Calculated properties

Task: estimate the DFT-r2SCAN result for V₂SrBaO₆ in P4/mmm.
Answer: ρ 5.97 g/cm³, energy above the lowest-energy combination of other phases 41 meV/atom, atomisation energy per atom 6.02 eV per atom and electronic DOS g(E_F) 0.29 per eV per atom

Task: estimate the DFT-r2SCAN result for CaB₅As in P4mm.
Answer: ρ 3.04 g/cm³, energy above the lowest-energy combination of other phases 476 meV/atom, atomisation energy per atom 5.15 eV per atom and electronic DOS g(E_F) 0.20 per eV per atom

Task: estimate the a test of r2SCAN's magnetic order (no splitting calculated) result for Rb2TcF6 in P-3m1.
Answer: average altermagnetic spin splitting (HSE06) 0.000 eV

Task: estimate the DFT-PBEsol result for thortveitite-type In₂Si₂O₇.
Answer: average distance from the In site to its 6 nearest neighbors 2.175 Å

Task: estimate the rVV10 result for a two-dimensional structure of BiSbSe₂Te in R3m (1 monolayer).
Answer: cleaving energy 0.43 J/m^2

Q: What does r2SCAN+rVV10 give for CuBa₂S₂Cl₂ in I4/mmm?
A: The mean atomic volume is 25.5 Å^3/atom.

Q: What does DFT-r2SCAN give for AuPtPd in Cmcm?
A: The formation energy is -0.02 eV per atom.

Q: What does r2SCAN, from the optical spectrum give for Li3BaCu2Si2 in R-3m (wavelength: 633, thickness: 10)?
A: The ω_p,intra is 4.11 eV.

Q: What does DFT-r2SCAN give for Cs3NbIn2Sn3 in Cmcm?
A: The ρ is 4.79 g/cm³, the energy above the lowest-energy combination of other phases is 153 meV/atom, the atomisation energy per atom is 2.75 eV per atom and the electronic DOS g(E_F) is 0.67 per eV per atom.

Q: What does DFT-PBE give for Hf₂Nb₂C₃ in I4/mmm?
A: The average DOS within approximately ±0.2 eV of the Fermi level is 0.643 states/eV per atom.

Task: estimate the DFT-r2SCAN result for Ni₃S₂ in Ia-3d (remark: the magnetic order is undecided).
Answer: net magnetization 0.00 Bohr magnetons per atom

Q: What does r2SCAN+rVV10 give for NbTl₃Se₄ in I-43m (anion: Se)?
A: The energy change on hydrolysis to give H₂Se is 0.02 eV per H₂O.